* Hf<sub>2</sub>TiSb (No. 123): TPSS volume of the unit cell 81.14 Å³, number of atoms in the cell 4
* Mg<sub>4</sub>CdHgZn<sub>2</sub>S<sub>8</sub> (No. 8): PET-MAD-S 1.6 (machine-learned potential) unit cell volume 722.6 Å³, number of atoms in the cell 32
* W2MoSi6 (C2/m): DFT (PBE) unit cell volume 246.2 Å³, number of formula units Z 2, volume per atom 13.68 Å³
* Li<sub>2</sub>CdGeTe<sub>4</sub> (No. 82): r2SCAN+rVV10 unit-cell volume (Z = 2) 497.1 Å³
* Ir<sub>3</sub>In<sub>2</sub>S<sub>2</sub> (No. 166): r2SCAN meta-GGA cell volume V (hexagonal axes) 378.8 Å³, number of atoms in the cell 21, volume per atom 18.04 Å³
* NaCl-type AgCl: PBE+D4 unit cell volume (8 atoms) 167.9 Å³
* In<sub>3</sub>VSe<sub>4</sub> (No. 217): DFT (PBE) unit cell volume (Z = 2) 464.3 Å³
* Ba3CeTe7 (Imm2): r2SCAN+rVV10 unit cell volume (22 atoms) 832.3 Å³
* V<sub>2</sub>O<sub>3</sub> (No. 2): r2SCAN+U volume of the unit cell 103.9 Å³, number of formula units Z 2, volume per atom 10.39 Å³
* ZrTi<sub>3</sub>Co<sub>2</sub>Ni<sub>2</sub>Ge<sub>4</sub> (No. 6): HISS cell volume V (12 atoms) 165.5 Å³, volume per atom 13.79 Å³
* Fr<sub>2</sub>AgSbBr<sub>2</sub>Cl<sub>4</sub> (No. 139): PET-MAD-S 1.6 (machine-learned potential) cell volume 643.0 Å³, number of atoms in the cell 20, volume per atom 32.15 Å³
* V<sub>2</sub>MoAu (No. 129): r2SCAN+D3(BJ) conventional cell volume (Z = 2) 116.9 Å³
* Na<sub>3</sub>AgO<sub>2</sub> (No. 72): r2SCAN meta-GGA cell volume 346.6 Å³, number of atoms in the cell 24
* Ca<sub>3</sub>ZnGa<sub>2</sub> (No. 123): r2SCAN meta-GGA unit cell volume 146.0 Å³, number of formula units Z 1, volume per atom 24.34 Å³
* BaTaO3 (Pm-3m): DFT (PBE) unit-cell volume (5 atoms) 69.83 Å³, volume per atom 13.97 Å³
* ZrSnS<sub>4</sub> (No. 10): PBE+D3(BJ) conventional cell volume (6 atoms) 133.0 Å³
* GdY2N3 (P-3m1): DFT (PBEsol) unit-cell volume (6 atoms) 87.09 Å³
* wolframite-type ScNbO4 (P2/c): HSE06 hybrid DFT unit cell volume 138.7 Å³, number of atoms in the cell 12
* BiZr<sub>4</sub>Te<sub>3</sub> (No. 59): r2SCAN meta-GGA conventional cell volume (16 atoms) 428.8 Å³
* PtGa (P63/mmc): r2SCAN meta-GGA unit cell volume (4 atoms) 67.48 Å³, volume per atom 16.87 Å³
* Fr<sub>3</sub>AgF<sub>6</sub> (No. 12): r2SCAN meta-GGA cell volume 468.2 Å³, number of formula units Z 2
* CsGaI<sub>4</sub> (No. 85): r2SCAN+rVV10 volume of the unit cell 511.0 Å³, number of formula units Z 2, volume per atom 42.58 Å³
* B<sub>4</sub>Si<sub>4</sub>Ge<sub>4</sub>As<sub>3</sub>P (No. 3): r2SCAN meta-GGA unit-cell volume (Z = 1) 268.0 Å³, volume per atom 16.75 Å³
* Ta$_{2}$GdK$_{2}$RbO$_{8}$ (P$\bar{3}$m1, No. 164): r2SCAN meta-GGA cell volume 254.8 Å³, number of atoms in the cell 14, volume per atom 18.20 Å³